First-principles data

Compound & Symmetry & Case & Theory & Result \\
\hline
CuZn$_{2}$GaS$_{4}$ & I$\bar{4}$2m, tetragonal & - & PBEsol, with HSE06's band energies & relative contribution of acoustic phonons to the resistivity for conduction electrons, to the nearest 5 per cent 0.00 %; electron transport lifetime τ$_{tr}$ 69 fs; μ$_{e}$ (best axis, full e–ph matrix elements) 570 cm2/V·s; magnitude of the Seebeck coefficient at an electron concentration of 10¹⁸ cm⁻³ in that model 250 uV/K; DOS effective mass m*$_{d}$ of electrons with HSE06 band energies 0.20 mₑ; μ$_{e}$ ⊥ c (tetragonal, trigonal or hexagonal) 570 cm2/V·s \\
Y$_{3}$RuGa & Fmmm, orthorhombic & 99Ru Mössbauer resonance & DFT (r2SCAN) & Ru isomer shift relative to Ru metal 0.12 mm/s; ruthenium nuclear quadrupole coupling e²Qq -0.88 mm/s; main component V$_{zz}$ of the EFG tensor at Ru -11.4 ×10²¹ V/m²; Ru-site field-gradient asymmetry parameter 0.27 \\
Cd$_{4}$S$_{3}$Se & Pmm2, orthorhombic & - & PET-MAD-S 1.6 (machine-learned potential) & formation energy -0.81 eV/atom \\
C$_{8}$H$_{8}$O$_{14}$P$_{2}$Sn$_{4}$ & P2$_{1}$/c, monoclinic & - & r2SCAN+rVV10 & mean atomic volume 12.1 Å3/atom \\
LiFe2F6 & P42/mnm & - & r2SCAN+U & elastic constant C$_{11}$ 123 GPa; elastic constant C$_{12}$ 84.0 GPa; elastic constant C$_{13}$ 61.2 GPa; elastic constant C$_{33}$ 135 GPa; elastic constant C$_{44}$ 40.1 GPa; elastic constant C$_{66}$ 78.6 GPa \\
CrMn$_{2}$SnN & P4/mmm, tetragonal & - & DFT (r2SCAN) & G 62.4 GPa; modulus of elasticity in tension 155 GPa; Poisson's ratio 0.24; density 7.04 g/cm^3; bulk modulus 98.8 GPa; universal anisotropy factor A$_{U}$ 0.07 \\
BaZn2As2 & P-3m1 & - & DFT (r2SCAN) & rms atomic displacement of barium per Cartesian direction at 0 K 0.039 Å; rms atomic displacement of zinc per Cartesian direction at 0 K 0.049 Å; rms atomic displacement of arsenic per Cartesian direction at 0 K 0.042 Å \\
Na2LiMn(CO3)(PO4) & P21/m & - & r2SCAN+U & closest C–O contact distance 1.28 Å; closest P–O contact distance 1.54 Å; closest Li–O contact distance 2.02 Å; closest Mn–O contact distance 2.09 Å; closest Na–O contact distance 2.26 Å \\